First-principles data

At the r2SCAN level, La3Mg2Pt3In [Amm2] shows an electrons per atom (filled shells, In 5s) of 1.3, a band centre from the Fermi level (filled shells, In 5s) of -5.69 eV, an electrons per atom (filled shells, In 5p) of 2.2 and a band centre from the Fermi level (filled shells, In 5p) of -2.46 eV.
At the r2SCAN+rVV10 level, C14H6K2O18Tb2 [P-1, triclinic] shows an elastic constant (C24) of 0.2 GPa, an elastic constant (C25) of 0.0 GPa, an elastic constant (C26) of 3.1 GPa, an elastic constant (C34) of 3.6 GPa, an elastic constant (C35) of 13.8 GPa and an elastic constant (C36) of 0.2 GPa.
At the r2SCAN level, B32 sodium thallide (remark: metallic, and in good metals electrons carry most of the heat) shows a bulk over shear modulus of 2.86, a longitudinal sound speed of 2.20 km/s, a transverse sound speed of 1.08 km/s, a mean sound speed of 1.21 km/s, a Debye temperature of 121 K and a minimum lattice thermal conductivity of 0.27 W/(m K).
According to r2SCAN, Cu2 Ge1 La1 P1 [P4/nmm, tetragonal] has an elastic constant (C11) of 178 GPa, an elastic constant (C12) of 67.3 GPa, an elastic constant (C13) of 77.3 GPa, an elastic constant (C33) of 179 GPa, an elastic constant (C44) of 64.1 GPa and an elastic constant (C66) of 55.6 GPa.
At the LDA+U level, GdYIn2Al4 [P4/mmm] shows a density of states within about 0.2 eV of the Fermi level of 0.413 states/eV per atom, a spin polarisation near the Fermi level of -4.73 % and a largest spin moment on one atom of 6.939 μB.
At the r2SCAN level, Co2FeSi [Fm-3m] (-2.4% uniaxial strain along [001]) (remark: without LO-TO splitting) shows a highest zone-center phonon frequency of 342 cm⁻¹.
According to r2SCAN, Mg2 N2 Zn1 [C2/m, monoclinic] has an energy above hull of 67 meV/atom, a cohesive energy of 3.50 eV/atom and a density of 3.56 g/cm³.
According to r2SCAN, Ta6 Ti1 W5 [Immm, orthorhombic] has a shear modulus of 85.3 GPa, a Young's modulus of 229 GPa, a Poisson ratio of 0.34, a density of 16.8 g/cm³, a hydrostatic bulk modulus of 238 GPa and a universal anisotropy index of 0.02.
At the r2SCAN level, Ca1 Ir2 Zr2 [I4/mmm, tetragonal] shows a formation energy of -0.78 eV per atom.
At the MACE-MPA-0 (machine-learned potential) level, Sb substituting for Ta in Ba3Ta4O12 [Im-3m] (1 in 8) shows a substitution energy of 3.97 eV.
According to r2SCAN+SOC, Be1 Cu2 Ge1 S4 [I-42m, tetragonal] (remark: The undoped crystal's own electrons and holes change the coefficient by 10 μV/K or more up to 10¹⁸ per cm³ at 600 K and up to 10¹⁹ at 900 K, and the second set's often at heavier doping and lower temperature too. Those values, of which some even have their sign reversed, hang on the gap, and on giving electrons and holes the same relaxation time. r2SCAN usually makes a gap too narrow. HSE06 gives these bands a gap of 1.53 eV) has a undoped Seebeck coefficient (a, 600 K) of -285 μV/K, a undoped Seebeck coefficient (a, 900 K) of -220 μV/K, a undoped Seebeck coefficient (c, 600 K) of 260 μV/K and a undoped Seebeck coefficient (c, 900 K) of 244 μV/K.
At the r2SCAN shifted to the HSE06 gap level, Ag2 Mo3 O16 Te3 [C2, monoclinic] shows a refractive index at long wavelengths of 2.21, an electronic permittivity of 4.88, a refractive index at 589 nm of 2.30, a birefringence at long wavelengths of 0.091, a birefringence at 589 nm of 0.108 and a Abbe number of 17.
At the r2SCAN+rVV10 with HSE06 band edges level, a film of tin(100) on strontium orthotitanate (001) shows an electron barrier of 0.50 eV.
According to r2SCAN, As2 H1 Li1 Sr3 [Pnma, orthorhombic] has an energy above hull of 0.0 meV/atom, a cohesive energy of 3.33 eV/atom and a density of 4.11 g/cm³.
At the r2SCAN level, CuB4As3S2 [I-4m2] shows a net magnetic moment of 0.00 μB per atom.
At the r2SCAN level, Co1 Ir3 La2 P4 [P-4m2, tetragonal] shows a plasma frequency of 2.73 eV, a rms Fermi velocity of 3.29 ×10⁵ m/s, a resistivity times mean free path of 26.0 ×10⁻¹⁶ Ω m², a lowest plasma frequency of 2.05 eV, a highest plasma frequency of 3.01 eV and a resistivity times mean free path along best axis of 22.1 ×10⁻¹⁶ Ω m².